Calculated properties

TiNi6Al [P-6m2] was studied in r²SCAN, where its unit-cell volume (8 atoms) equals 89.60 Å³.
CaY4Rh5 [P4/mmm] was studied in PET-OMat-S (machine-learned potential), where its unit cell volume equals 202.4 Å³ and its number of atoms in the cell equals 10.
HfLiGa [P-6m2] was studied in PBE, where its cell volume (3 atoms) equals 51.91 Å³.
La2SnAs [Cmcm] was studied in r²SCAN, where its unit-cell volume (Z = 4) equals 499.8 Å³ and its volume per atom equals 31.24 Å³.
Li5Pd4Pt [R-3m] was studied in r²SCAN, where its volume of the unit cell (hexagonal axes) equals 410.4 Å³ and its number of formula units Z equals 3.
Within HSE06, Cu6PNbS8 [P-4m2] is found to have a unit cell volume (16 atoms) of 362.7 Å³ and a volume per atom of 22.67 Å³.
rocksalt lead selenide [Fm-3m] was studied in RPBE, where its cell volume V (Z = 4) equals 248.3 Å³.
Within r²SCAN, rocksalt cesium bromide [Fm-3m] is found to have a unit cell volume (Z = 4) of 392.4 Å³.